| compound | space group | method | result |
|---|---|---|---|
| KCdGeBr5 | No. 15 | r²SCAN + SOC | valence spin splitting 0.00 meV; valence spin splitting coefficient α 0.00 eV Å; conduction spin splitting 0.00 meV; conduction spin splitting coefficient α 0.00 eV Å |
| K5H3Br2 | No. 12 | r²SCAN + SOC | valence spin splitting 0.00 meV; valence spin splitting coefficient α 0.00 eV Å; conduction spin splitting 0.00 meV; conduction spin splitting coefficient α 0.00 eV Å |
| GaAl2N3 | Cc | r²SCAN + SOC | valence spin splitting 0.00 meV; conduction spin splitting 0.00 meV |
| NbVCo2Sn2 | No. 6 | r²SCAN + SOC | valence spin splitting 0.00 meV; valence spin splitting coefficient α 0.05 eV Å; conduction spin splitting 0.00 meV |
| Cs2Ba(SeO3)2 | R-3m | r²SCAN + SOC | valence spin splitting 0.00 meV; valence spin splitting coefficient α 0.00 eV Å; conduction spin splitting 0.00 meV; conduction spin splitting coefficient α 0.00 eV Å |
| TlSbSeS | No. 2 | r²SCAN + SOC | valence spin splitting 0.00 meV; valence spin splitting coefficient α 0.00 eV Å; conduction spin splitting 0.00 meV; conduction spin splitting coefficient α 0.00 eV Å |
| CsKZnCl4 | P21/m | r²SCAN + SOC | valence spin splitting 0.00 meV; valence spin splitting coefficient α 0.00 eV Å; conduction spin splitting 0.00 meV; conduction spin splitting coefficient α 0.00 eV Å |
| SrPbGeO4 | P212121 | r²SCAN + SOC | valence spin splitting 4 meV; conduction spin splitting 130 meV |
| K2Po | Fm-3m | r²SCAN + SOC | valence spin splitting 0.00 meV; valence spin splitting coefficient α 0.00 eV Å; conduction spin splitting 0.00 meV; conduction spin splitting coefficient α 0.00 eV Å |
| BaGaH5 | No. 4 | r²SCAN + SOC | valence spin splitting 0.00 meV; valence spin splitting coefficient α 0.08 eV Å; conduction spin splitting 0.00 meV |
| In3AlO6 | No. 148 | r²SCAN + SOC | valence spin splitting 0.00 meV; valence spin splitting coefficient α 0.00 eV Å; conduction spin splitting 0.00 meV; conduction spin splitting coefficient α 0.00 eV Å |
| NaPtPaSe3 | No. 63 | r²SCAN + SOC | valence spin splitting 0.00 meV; valence spin splitting coefficient α 0.00 eV Å; conduction spin splitting 0.00 meV; conduction spin splitting coefficient α 0.00 eV Å |
| Na2MgSnSe4 | No. 5 | r²SCAN + SOC | valence spin splitting 5 meV; valence spin splitting coefficient α 0.14 eV Å; conduction spin splitting 0.00 meV; conduction spin splitting coefficient α 0.12 eV Å |
| CaGaF5 | No. 19 | r²SCAN + SOC | valence spin splitting 0.00 meV; conduction spin splitting 0.00 meV |
| Ag2HfS3 | No. 12 | r²SCAN + SOC | valence spin splitting 0.00 meV; valence spin splitting coefficient α 0.00 eV Å; conduction spin splitting 0.00 meV; conduction spin splitting coefficient α 0.00 eV Å |
| Li7(NH)3(NH2) | No. 33 | r²SCAN + SOC | valence spin splitting 0.00 meV; conduction spin splitting 0.00 meV |
| Mg2(PO4)Cl | No. 33 | r²SCAN + SOC | valence spin splitting 1 meV; conduction spin splitting 0.00 meV |
| CaAg2HgCl6 | R3 | r²SCAN + SOC | valence spin splitting 0.00 meV; valence spin splitting coefficient α 0.07 eV Å; conduction spin splitting 0.00 meV |
| Ge2O3F2 | No. 2 | r²SCAN + SOC | valence spin splitting 0.00 meV; valence spin splitting coefficient α 0.00 eV Å; conduction spin splitting 0.00 meV; conduction spin splitting coefficient α 0.00 eV Å |
| Cs2Zn(N3)4 | No. 29 | r²SCAN + SOC | valence spin splitting 2 meV; conduction spin splitting 0.00 meV |
| Sc3SeI4Cl3 | No. 156 | r²SCAN + SOC | valence spin splitting 5 meV; valence spin splitting coefficient α 0.06 eV Å; conduction spin splitting 0.00 meV |
| tin sesquiselenide | No. 9 | r²SCAN + SOC | valence spin splitting 36 meV; conduction spin splitting 6 meV |
| K2Cu2ThSe4 | No. 12 | r²SCAN + SOC | valence spin splitting 0.00 meV; valence spin splitting coefficient α 0.00 eV Å; conduction spin splitting 0.00 meV; conduction spin splitting coefficient α 0.00 eV Å |
| arsenic(III) selenide | No. 12 | r²SCAN + SOC | valence spin splitting 0.00 meV; valence spin splitting coefficient α 0.00 eV Å; conduction spin splitting 0.00 meV; conduction spin splitting coefficient α 0.00 eV Å |